DFT results

- film of rhombohedral LaSb5O12(10-14) on monoclinic Cu2GeS3(010): r²SCAN+rVV10 shortest distance across 1.62 Å
- film of cubic TaN(100) on cubic NaF(100), lattice match 2: r²SCAN+rVV10 shortest distance across 2.28 Å, interface dipole 1.42 eV
- Pnma Pt2Ge3(100) on P-3m1 PtTe2(0001): r²SCAN+rVV10 shortest distance across 2.70 Å
- film of face-centered cubic Pb(111) on hexagonal MoTe2(0001): r²SCAN+rVV10 shortest distance across 3.78 Å, interface dipole -0.54 eV
- film of cubic MgAg(110) on hexagonal AgCoO2(10-14): r²SCAN+rVV10 shortest distance across 1.92 Å, interface dipole -1.04 eV
- film of rhombohedral MoB2(10-14) on trigonal SrZn2As2(10-11): r²SCAN+rVV10 shortest distance across 2.14 Å, interface dipole 1.24 eV
- film of cubic ScS(100) on cubic CdS(100): r²SCAN+rVV10 shortest distance across 2.46 Å, interface dipole -1.45 eV
- P4/mmm NbRu(101) on R-3m KLaO2(10-14): r²SCAN+rVV10 shortest distance across 1.92 Å, interface dipole 3.40 eV
- film of tetragonal ZrS(001) on cubic LiCl(100), lattice match 2: r²SCAN+rVV10 shortest distance across 3.18 Å, interface dipole 0.201 eV
- P-3m1 TiTe2(0001) on Pbcm PbO(100): r²SCAN+rVV10 shortest distance across 3.72 Å, interface dipole 0.33 eV
- P63/mmc Ru(10-11) on P21/c TaON(100): r²SCAN+rVV10 shortest distance across 1.99 Å, interface dipole -0.39 eV
- film of face-centered cubic Rh(110) on zinc-blende AgI(110): r²SCAN+rVV10 shortest distance across 2.65 Å, interface dipole -1.50 eV
- film of C49 ZrSi2(010) on cubic MgAu(110), lattice match 4: r²SCAN+rVV10 shortest distance across 2.54 Å
- film of face-centered cubic Al(111) on cubic InP(111)A, lattice match 4: r²SCAN+rVV10 shortest distance across 2.36 Å, interface dipole -1.15 eV
- Im-3m W(110) on P63/mmc Zr2N2S(0001): r²SCAN+rVV10 shortest distance across 2.04 Å, interface dipole 0.84 eV
- film of NaCl-type PaAs(100) on rhombohedral ZrCl2(0001): r²SCAN+rVV10 shortest distance across 3.32 Å, interface dipole -0.04 eV
- film of tetragonal WSi2(001) on cubic PtP2(110): r²SCAN+rVV10 shortest distance across 2.26 Å, interface dipole -0.45 eV
- film of face-centered cubic Al(100) on chalcopyrite CuBS2(110): r²SCAN+rVV10 shortest distance across 2.23 Å, interface dipole -0.272 eV
- film of body-centered cubic Ta(100) on rhombohedral Fe2O3(01-12): r²SCAN+rVV10 shortest distance across 2.06 Å, interface dipole -0.613 eV
- film of tetragonal NbP(001) on tetragonal Zr9S2(001): r²SCAN+rVV10 shortest distance across 2.75 Å
- film of face-centered cubic Pt(111) on rhombohedral LaAlO3(0001): r²SCAN+rVV10 shortest distance across 2.09 Å, interface dipole 1.57 eV
- film of cubic TiC(100) on cubic BaSnO3(110), lattice match 4: r²SCAN+rVV10 shortest distance across 1.41 Å, interface dipole -0.129 eV
- Pm-3m NiAl(110) on R-3m RbLuO2(10-14), fit 3: r²SCAN+rVV10 shortest distance across 1.80 Å, interface dipole 2.90 eV
- P4/mmm CoPt(001) on P-3m1 Rb2PtC2(10-10): r²SCAN+rVV10 shortest distance across 3.60 Å, interface dipole 3.30 eV
- film of tetragonal PaAs2(001) on monoclinic Ag2SiS3(001): r²SCAN+rVV10 shortest distance across 2.52 Å, interface dipole 0.258 eV
- film of trigonal SiO2(10-10) on rhombohedral KSmS2(10-14): r²SCAN+rVV10 shortest distance across 2.13 Å
- film of 3C-Ag(100) on tetragonal BaZrN2(001): r²SCAN+rVV10 shortest distance across 2.49 Å, interface dipole 2.78 eV
- film of tetragonal Sr2Nb5O9(001) on cubic NaBr(100): r²SCAN+rVV10 shortest distance across 2.72 Å, interface dipole -1.07 eV
- film of body-centered cubic Na(110) on rhombohedral KErS2(0001), lattice match 4: r²SCAN+rVV10 shortest distance across 2.68 Å, interface dipole 2.12 eV
- Fm-3m CoSi2(110) on I-42d AgInS2(101): r²SCAN+rVV10 shortest distance across 2.26 Å, interface dipole 0.17 eV
- film of orthorhombic FeAl6(001) on orthorhombic LaScO3(001): r²SCAN+rVV10 shortest distance across 1.79 Å, interface dipole 1.74 eV
- film of monoclinic MoO2(010) on cubic ZrO2(111): r²SCAN+rVV10 shortest distance across 1.80 Å, interface dipole 1.08 eV